First-principles data

Al₂BaSi₂ (Pnma, orthorhombic), conduction-band electrons
functional: HSE06+SOC
highest power factor over relaxation time (300 K): 3.1 ×10¹⁰ W/(m K² s)
highest power factor over relaxation time (600 K): 9.5 ×10¹⁰ W/(m K² s)
highest power factor over relaxation time (900 K): 17 ×10¹⁰ W/(m K² s)

Mo₂Ag₂O₇ (P-1, triclinic), S replacing O (S_{O}), site 2i at 0.14 0.75 0.84
functional: r2SCAN with HSE06 band edges
remark: further charges may be stable
transition level above valence band (+4/+3): 0.25 eV
transition level below conduction band (+4/+3): 2.83 eV
transition level above valence band (+3/+2): 0.36 eV
transition level below conduction band (+3/+2): 2.73 eV
transition level above valence band (+2/+1): 0.67 eV
transition level below conduction band (+2/+1): 2.42 eV

γ-Mg₂SiO₄, native O interstitial (Oᵢ)
functional: r2SCAN with HSE06 band edges
remark: further charges may be stable
transition level above valence band (+1/0): 1.18 eV
transition level below conduction band (+1/0): 5.80 eV
transition level above valence band (0/-2): 4.73 eV
transition level below conduction band (0/-2): 2.26 eV

Bi2STe2 (P2/m)
functional: HSE06+D3(BJ)
remark: doubtful: it includes the strain energy of another functional's geometry
formation energy: -0.27 eV per atom

Sc8CP3S4 (R-3m)
functional: r2SCAN
electrons per atom (filled shells, Sc 3d): 1.8
band centre from the Fermi level (filled shells, Sc 3d): -3.52 eV
electrons per atom (filled shells, C 2p): 3.5
band centre from the Fermi level (filled shells, C 2p): -2.50 eV
electrons per atom (filled shells, P 3p): 4.1
band centre from the Fermi level (filled shells, P 3p): -3.47 eV

AgCO₃ (C2/c, monoclinic)
functional: r2SCAN
theoretical band gap: 0.53 eV

SrLaMgIn (F-43m)
functional: r2SCAN
theoretical band gap: 0.00 eV

UAg₃I₂F₆ (C2/m, monoclinic)
functional: r2SCAN+U
electrons per atom (filled shells, Ag 4d): 9.9
band centre from the valence band top (filled shells, Ag 4d): -2.24 eV
electrons per atom (filled shells, U 6d): 1.3
band centre from the valence band top (filled shells, U 6d): -5.45 eV
electrons per atom (filled shells, U 5f): 2.4
band centre from the valence band top (filled shells, U 5f): -2.95 eV